Calculated properties

MgIrPtGa (F-43m) / r2SCAN / unscreened Drude plasma energy 5.40 eV / energy of the lowest-lying plasmon 19.43 eV / −ε1/ε2 at 633 nm 0.18 / αs (opaque sample) 41 % / visible transmittance T_vis at a film thickness of 10 nm 29 % / average interband ε₂ between 800 and 2500 nm 29
intermetallic MgCu₃Ga₃ (R3̄) / r2SCAN / unscreened Drude plasma energy 5.61 eV / lowest unscreened intraband plasma energy over electric-field directions 5.29 eV / energy of the lowest-lying plasmon 14.19 eV / αs (opaque sample) 40 % / visible transmittance T_vis at a film thickness of 10 nm 19 % / width of the photon-energy range with hyperbolic dispersion 0.00 eV
AgGeSn₂Te₄ (P2/m) / r2SCAN+rVV10 / unscreened Drude plasma energy 3.44 eV / lowest unscreened intraband plasma energy over electric-field directions 3.17 eV / energy of the lowest-lying plasmon 15.15 eV / −ε1/ε2 at 633 nm 0.16 / αs (opaque sample) 36 % / visible transmittance T_vis at a film thickness of 10 nm 15 %
intermetallic Mg₅AgAu₃ (P6₃/mcm) / r2SCAN / unscreened Drude plasma energy 6.26 eV / lowest unscreened intraband plasma energy over electric-field directions 6.12 eV / energy of the lowest-lying plasmon 8.34 eV / −ε1/ε2 at 633 nm 2.4 / αs (opaque sample) 16 % / visible transmittance T_vis at a film thickness of 10 nm 31 %
Y2Au3Al4Ge (P-4m2) / r2SCAN / unscreened Drude plasma energy 4.94 eV / lowest unscreened intraband plasma energy over electric-field directions 3.27 eV / energy of the lowest-lying plasmon 14.32 eV / αs (opaque sample) 39 % / visible transmittance T_vis at a film thickness of 10 nm 24 % / width of the photon-energy range with hyperbolic dispersion 0.00 eV
Hf3CuAl3Ge2 (P-62m) / r2SCAN / unscreened Drude plasma energy 1.70 eV / energy of the lowest-lying plasmon 17.92 eV / αs (opaque sample) 44 % / visible transmittance T_vis at a film thickness of 10 nm 18 % / width of the photon-energy range with hyperbolic dispersion 0.00 eV / average interband ε₂ between 800 and 2500 nm 40
Ge₅Si₂Sr₅ (C2/m) / r2SCAN / unscreened Drude plasma energy 2.93 eV / lowest unscreened intraband plasma energy over electric-field directions 1.58 eV / energy of the lowest-lying plasmon 12.87 eV / αs (opaque sample) 54 % / width of the photon-energy range with hyperbolic dispersion 0.11 eV
strontium platinum gallium germanide (Sr₂Pt₃GaGe₄) (P4̄m2) / r2SCAN / unscreened Drude plasma energy 4.94 eV / lowest unscreened intraband plasma energy over electric-field directions 3.25 eV / energy of the lowest-lying plasmon 13.75 eV / −ε1/ε2 at 633 nm 0.27 / αs (opaque sample) 38 % / visible transmittance T_vis at a film thickness of 10 nm 29 %
intermetallic Hf₃NbZn₁₂ (P4/mmm) / r2SCAN / unscreened Drude plasma energy 4.28 eV / lowest unscreened intraband plasma energy over electric-field directions 3.79 eV / energy of the lowest-lying plasmon 14.65 eV / −ε1/ε2 at 633 nm 0.18 / αs (opaque sample) 44 % / visible transmittance T_vis at a film thickness of 10 nm 37 %
intermetallic WPt₉Cu₂ (P4/mmm) / r2SCAN / unscreened Drude plasma energy 4.20 eV / lowest unscreened intraband plasma energy over electric-field directions 3.39 eV / −ε1/ε2 at 633 nm 0.52 / αs (opaque sample) 30 % / visible transmittance T_vis at a film thickness of 10 nm 13 % / width of the photon-energy range with hyperbolic dispersion 0.00 eV
calcium gallium germanide (CaGaGe) (C2/m) / r2SCAN / unscreened Drude plasma energy 3.29 eV / lowest unscreened intraband plasma energy over electric-field directions 2.80 eV / energy of the lowest-lying plasmon 13.96 eV / αs (opaque sample) 48 % / visible transmittance T_vis at a film thickness of 10 nm 18 % / width of the photon-energy range with hyperbolic dispersion 0.00 eV
intermetallic BaMg₄AgIn₂ (R3̄m) / r2SCAN / unscreened Drude plasma energy 3.74 eV / lowest unscreened intraband plasma energy over electric-field directions 2.89 eV / energy of the lowest-lying plasmon 9.99 eV / −ε1/ε2 at 633 nm 0.17 / αs (opaque sample) 34 % / visible transmittance T_vis at a film thickness of 10 nm 13 %
intermetallic MgAg₆In (Amm2) / r2SCAN / unscreened Drude plasma energy 7.34 eV / lowest unscreened intraband plasma energy over electric-field directions 6.65 eV / energy of the lowest-lying plasmon 7.68 eV / −ε1/ε2 at 633 nm 2.8 / αs (opaque sample) 15 % / visible transmittance T_vis at a film thickness of 10 nm 39 %
PtTi4S8 (C2/m) / r2SCAN / unscreened Drude plasma energy 1.95 eV / lowest unscreened intraband plasma energy over electric-field directions 1.59 eV / energy of the lowest-lying plasmon 7.77 eV / αs (opaque sample) 57 % / visible transmittance T_vis at a film thickness of 10 nm 44 % / width of the photon-energy range with hyperbolic dispersion 0.00 eV
zirconium palladium germanide (Zr₂Pd₉Ge) (P4/mmm) / r2SCAN / unscreened Drude plasma energy 2.17 eV / lowest unscreened intraband plasma energy over electric-field directions 1.32 eV / energy of the lowest-lying plasmon 9.35 eV / αs (opaque sample) 41 % / visible transmittance T_vis at a film thickness of 10 nm 11 % / width of the photon-energy range with hyperbolic dispersion 0.00 eV
intermetallic Y₅Cu₄Au (P4/mmm) / r2SCAN / unscreened Drude plasma energy 4.92 eV / lowest unscreened intraband plasma energy over electric-field directions 4.40 eV / energy of the lowest-lying plasmon 11.99 eV / −ε1/ε2 at 633 nm 0.64 / αs (opaque sample) 38 % / visible transmittance T_vis at a film thickness of 10 nm 53 %
Zr3Cu3O (Fd-3m) / r2SCAN / unscreened Drude plasma energy 2.36 eV / energy of the lowest-lying plasmon 14.97 eV / −ε1/ε2 at 633 nm 0.27 / αs (opaque sample) 40 % / visible transmittance T_vis at a film thickness of 10 nm 30 % / average interband ε₂ between 800 and 2500 nm 48
gallium zirconium telluride (GaZr₂Te₄) (P2/m) / r2SCAN+rVV10 / unscreened Drude plasma energy 2.82 eV / lowest unscreened intraband plasma energy over electric-field directions 1.65 eV / energy of the lowest-lying plasmon 16.50 eV / αs (opaque sample) 61 % / visible transmittance T_vis at a film thickness of 10 nm 52 % / width of the photon-energy range with hyperbolic dispersion 0.10 eV
niobium boride (Nb₂B) (I4/mcm) / r2SCAN / unscreened Drude plasma energy 4.54 eV / lowest unscreened intraband plasma energy over electric-field directions 4.07 eV / energy of the lowest-lying plasmon 21.67 eV / αs (opaque sample) 40 % / visible transmittance T_vis at a film thickness of 10 nm 16 % / width of the photon-energy range with hyperbolic dispersion 0.00 eV
intermetallic Ti₃Zn₂ (I4/mmm) / r2SCAN / unscreened Drude plasma energy 3.69 eV / lowest unscreened intraband plasma energy over electric-field directions 2.37 eV / energy of the lowest-lying plasmon 15.49 eV / −ε1/ε2 at 633 nm 0.04 / αs (opaque sample) 42 % / visible transmittance T_vis at a film thickness of 10 nm 23 %
Y2Pd5Cu (Pbam) / r2SCAN / unscreened Drude plasma energy 4.25 eV / energy of the lowest-lying plasmon 0.86 eV / spectral width of the transmission window above the plasmon 0.10 eV / αs (opaque sample) 48 % / visible transmittance T_vis at a film thickness of 10 nm 16 % / width of the photon-energy range with hyperbolic dispersion 0.00 eV
niobium nickel arsenide (Nb₆NiAs₂) (P6̄2m) / r2SCAN / unscreened Drude plasma energy 2.92 eV / lowest unscreened intraband plasma energy over electric-field directions 2.75 eV / energy of the lowest-lying plasmon 20.05 eV / αs (opaque sample) 40 % / visible transmittance T_vis at a film thickness of 10 nm 18 % / width of the photon-energy range with hyperbolic dispersion 0.00 eV
barium strontium tin oxide (Ba₄SrSn₃O₁₂) (Im3̄m) / r2SCAN / unscreened Drude plasma energy 1.31 eV / energy of the lowest-lying plasmon 1.07 eV / spectral width of the transmission window above the plasmon 0.00 eV / αs (opaque sample) 86 % / visible transmittance T_vis at a film thickness of 10 nm 96 % / average interband ε₂ between 800 and 2500 nm 2.2
intermetallic La₃Al₂ (Immm) / r2SCAN / unscreened Drude plasma energy 2.96 eV / lowest unscreened intraband plasma energy over electric-field directions 2.60 eV / energy of the lowest-lying plasmon 11.74 eV / −ε1/ε2 at 633 nm 0.08 / αs (opaque sample) 39 % / visible transmittance T_vis at a film thickness of 10 nm 20 %